Ti$_{2}$Co (space group I4/mmm) (at 4 GPa) was studied in HSE06 hybrid DFT (remark: without LO-TO splitting), where its ω$_{max}$(Γ) equals 352 cm⁻¹. ZrCoNiSi$_{2}$ (space group I$\bar{4}$m2) was studied in GGA-PBEsol, where its C$_{13}$ equals 156.5 GPa, its C$_{33}$ equals 311.4 GPa, its C$_{44}$ equals 112.1 GPa, its largest atomic spin magnetic moment equals 0.366 Bohr magnetons, its Poisson's ratio (Voigt–Reuss–Hill average) equals 0.283 and its polycrystalline longitudinal sound velocity equals 6.738 km/s.